Q: What does r²SCAN+rVV10 give for AlHTe (No. 5)?
A: The magnetic moment is 0.00 Bohr magnetons per atom.